We ran r2SCAN+rVV10 on HgHfSe2 (space group R-3m) and found that its mean Bader basin volume V_Bader of Hg is 34.8 Å3, its mean Bader basin volume V_Bader of Hf is 13.0 Å3 and its mean Bader basin volume V_Bader of Se is 29.6 Å3. We ran r2SCAN on TiIr2 (space group Fd-3m, no. 227) and found that its bulk modulus is 270 GPa. When Ag2Te2Se (space group P-1, no. 2) is calculated with r2SCAN+rVV10, the electric field gradient (EFG) Vzz at selenium nuclei is -40.2 ×10²¹ V/m² and the (Vxx − Vyy)/Vzz at the Se site is 0.60. We ran r2SCAN on alpha-Ce2S3 (space group Pnma) (at 300 K) and found that its median free path of the heat carriers is 19 nm, its median speed of heat-carrying phonons is 2.4 km s⁻¹ and its median lifetime of heat-carrying phonons is 7.7 ps. When WMo2Ni3Pd3 (space group Pmmn, no. 59) is calculated with r2SCAN, the bulk modulus is 251 GPa. We ran r2SCAN on TaNi14Zn (space group P4/mmm, no. 123) and found that its PDOS(EF) of tantalum 5d orbitals per eV per atom of Ta is 0.40, its PDOS(EF) of nickel 3d orbitals per eV per atom of Ni is 1.01 and its PDOS(EF) of zinc 3d orbitals per eV per atom of Zn is 0.012. When K4Na2AsP (space group P-6m2, no. 187) is calculated with r2SCAN+rVV10, the energy offset between the first and second valence bands is 0.00 eV. We ran PBEsol on a Nb5Te4(110) slab (space group I4/m, no. 87) (21.8 Å thick film) and found that its workfunction is 3.8 eV. We ran r2SCAN with HSE06 band edges on Zr_Bi in Bi14O16(SeO4)5 (space group C2, no. 5) (Wyckoff 4c, x = 0.03, y = 0.0, z = 0.32, at equilibrium with the competing phases the host would decompose into) and found that its formation energy in the +1 charge state with the Fermi level at the valence band maximum is -0.67 eV, its formation energy in the 0 charge state with the Fermi level at the valence band maximum is 1.88 eV and its formation energy in the -1 charge state with the Fermi level at the valence band maximum is 3.42 eV. We ran r2SCAN on ScMn6Sn2Ge4 (space group P6/mmm, no. 191) and found that its electric field gradient (EFG) Vzz at scandium nuclei is -0.98 ×10²¹ V/m², its (Vxx − Vyy)/Vzz at the Sc site is 0.00, its magnitude of CQ(Sc) is 5.24 MHz, its highest-frequency Sc NQR line is 1.12 MHz, its electric field gradient (EFG) Vzz at manganese nuclei is -5.42 ×10²¹ V/m² and its (Vxx − Vyy)/Vzz at the Mn site is 0.53. When C22H36CdN6O10S4 (space group P-1, no. 2) is calculated with HSE06, the calculated bandgap is 3.7 eV. We ran r2SCAN, from the optical spectrum on Ti4GaC3 MAX phase and found that its free-carrier plasma energy is 3.15 eV. We ran r2SCAN on FePt3Al (space group C2/c, no. 15) and found that its mean Bader basin volume V_Bader of Fe is 9.7 Å3, its mean Bader basin volume V_Bader of Pt is 19.2 Å3 and its mean Bader basin volume V_Bader of Al is 5.0 Å3. When LaPtAlSi2 (space group I4mm) is calculated with r2SCAN, the stiffness matrix element C11 is 177 GPa, the stiffness matrix element C12 is 69.5 GPa, the stiffness matrix element C13 is 85.6 GPa, the stiffness matrix element C33 is 205 GPa, the stiffness matrix element C44 is 67.7 GPa and the stiffness matrix element C66 is 40.5 GPa. When PdF4 (space group P2/c) is calculated with r2SCAN+rVV10, the me* (14° from [101]) is 2.6 mₑ, the electron effective mass along the b axis is 6.2 mₑ and the me* (22° from [10−1]) is 7.7 mₑ. We ran r2SCAN with HSE06's shift on a-GeTeSe (atomic ratio Ge:Te:Se = 39:37:24) (remark: a learned potential made the glass; this method failed a lab check: Tauc gap, between like materials) and found that its calculated band gap energy by the Tauc method is 0.670 eV. When AgScSe2 (space group R3m) is calculated with r2SCAN + spin-orbit coupling, the spin-orbit-induced spin splitting in the valence band is 0.00 meV, the valence-band spin-splitting coefficient α is 0.09 eV Å, the magnitude of the conduction-band spin splitting is 0.00 meV and the spin-splitting coefficient αCB is 0.06 eV Å. We ran r2SCAN on LiCdF3 (space group P6_322, no. 182) and found that its energy offset between the first and second valence bands is 0.25 eV. We ran HSE06 on MoMn3Ge2C2 (space group P3m1, no. 156) (remark: doubtful: the cell isn't fully relaxed) and found that its heat of formation is 0.1 eV/atom. When Sr2Au2Bi (space group Immm) is calculated with r2SCAN+rVV10, the R(450 nm) is 51 %, the R(550 nm) is 56 %, the R(633 nm) is 52 % and the R(650 nm) is 51 %. When RaSn2O2(OH)2 (space group P2_1/m, no. 11) is calculated with HSE06, the calculated bandgap is 2.7 eV. We ran r2SCAN+rVV10 on C14H16N2S (space group P-1, no. 2) and found that its Pugh's ductility index (B/G) is 1.82, its longitudinal wave velocity is 3.60 km s⁻¹, its shear sound velocity is 2.03 km s⁻¹, its vm is 2.25 km s⁻¹, its θD is 321 K and its minimum lattice thermal conductivity is 0.97 W m-1 K-1. We ran r2SCAN+rVV10 on CsNaTcI6 (space group P312) and found that its net magnetization is 0.0 μ_B/atom. We ran r2SCAN + spin-orbit coupling on ScFeAl (space group Amm2, no. 38) and found that its spin magnetization is 0.41 T. We ran r2SCAN on AgCrTiSe4 (space group Ima2, no. 46) and found that its convex hull distance ΔE_hull is 12 meV per atom, its cohesion energy is 3.90 eV/atom and its density ρ is 5.55 g/cm³. We ran r2SCAN on Ca3Ni3Si2 (space group Pnma, no. 62) and found that its avg. Bader charge (Ca) is 1.06 e, its avg. Bader charge (Ni) is -0.68 e and its avg. Bader charge (Si) is -0.57 e. We ran r2SCAN+rVV10 on Nb2NiSe2S4 (space group C2/m, no. 12) and found that its unscreened Drude plasma frequency ħω_p is 2.27 eV, its smallest principal value of unscreened ħω_p is 0.32 eV, its lowest plasmon frequency is 21.18 eV, its solar absorptance at zero transmittance is 63 %, its daylight transmission at 10 nm thickness is 41 % and its width of the hyperbolic frequency range is 0.55 eV. We ran r2SCAN on BaAl3 (space group Cmcm, no. 63) and found that its net magnetization is 0.0 μ_B/atom. When ZrRuSi2 (space group R-3m) is calculated with PBEsol (remark: without LO-TO splitting), the top zone-centre optical mode is 383 cm^-1. We ran LDA on Ni2AuCuIn2 (space group P-6m2, no. 187) and found that its volume is 15 Å³ per atom. When Pa (protactinium) (space group Fm-3m, no. 225) is calculated with r2SCAN, the DOS at EF with SOC is 1.54 per eV per atom. We ran r2SCAN on a TmFePd6(101) slab (space group P4/mmm, no. 123) and found that its surface energy is 1.7 J m-2.